| crystal | space group | functional | remark | result |
|---|---|---|---|---|
| Sb₂Zn₃ | Pn3̄m | SevenNet-l3i5 (machine-learned potential) | - | volume of the unit cell (10 atoms) 254.7 Å³ |
| Nb5Cu4Si4 | I4/m | r²SCAN | - | unit cell volume 372.1 Å³; number of formula units Z 2 |
| TaW2Pb | Ama2 | SevenNet-0 (machine-learned potential) | doubtful: it relaxed to a cell whose proportions differ from the given one's by over 8% | cell volume (16 atoms) 293.1 Å³ |
| CNb₂Se₂ | P3̄m1 | rVV10 | - | volume of the unit cell (5 atoms) 89.22 Å³ |
| CoPtW | Imm2 | PET-OMat-S (machine-learned potential) | - | unit cell volume (6 atoms) 83.80 Å³ |
| Ge₂Si₂Sn | R3m | SevenNet-l3i5 (machine-learned potential) | - | cell volume V (hexagonal axes) 732.6 Å³; number of formula units Z 6 |
| CaTiO3 | R-3 | LDA+U | - | unit cell volume (hexagonal axes, Z = 6) 355.6 Å³ |
| F₆KRb₂Sc | I4/m | r²SCAN | - | volume of the conventional unit cell 363.3 Å³; number of formula units Z 2 |
| Cu3P | Pm-3m | r²SCAN | - | cell volume V 81.79 Å³; number of formula units Z 1 |
| Ge | - | HSE06+D3 | - | cell volume 177.4 Å³; number of atoms in the cell 8; volume per atom 22.18 Å³ |
| Be₂F₅Rb | R3 | r2SCAN+rVV10 | - | cell volume V (hexagonal axes) 339.6 Å³; number of formula units Z 3 |
| CeMnInCl6 | P42nm | r2SCAN+U | - | conventional cell volume (Z = 2) 549.2 Å³ |
| AgCa₂Sn | Amm2 | PET-MAD-S 1.6 (machine-learned potential) | doubtful: it relaxed to a cell whose proportions differ from the given one's by over 8% | volume of the unit cell 227.9 Å³; number of atoms in the cell 8; volume per atom 28.49 Å³ |
| GeKLaS₄ | P2₁ | GGA-PBE | - | cell volume V (Z = 2) 392.6 Å³; volume per atom 28.04 Å³ |
| O₇PbPr₂Sc₂ | I4/mmm | GGA-PBEsol | - | unit-cell volume 329.8 Å³; number of atoms in the cell 24 |
| C₂MoV₂ | R3̄m | PET-OMAD-S (machine-learned potential) | - | conventional cell volume (hexagonal axes, 15 atoms) 157.1 Å³ |
| AlGaNi | F4̄3m | r²SCAN | - | unit cell volume 177.7 Å³; number of atoms in the cell 12 |
| Al₃Cu₂Y | P6/mmm | LDA | - | unit cell volume 94.20 Å³; number of atoms in the cell 6 |
| zinc-blende GaAs | F-43m | r2SCAN+D3(BJ) | - | unit cell volume 180.6 Å³; number of formula units Z 4 |
| ZnReO3 | R-3 | HSE | - | conventional cell volume (hexagonal axes) 307.4 Å³; number of formula units Z 6 |
| AgCdCuS₄Si | I4̄ | r²SCAN | - | unit cell volume 329.1 Å³; number of atoms in the cell 16 |
| Y7In3N2 | I4/mmm | r2SCAN+rVV10 | - | unit-cell volume 574.1 Å³; number of formula units Z 2 |
| Ba6Pt2TlBi | Amm2 | r2SCAN+rVV10 | - | unit cell volume 808.8 Å³; number of atoms in the cell 20 |
| Be₂Ru₂Th | Fddd | r²SCAN | - | unit-cell volume 627.6 Å³; number of atoms in the cell 40 |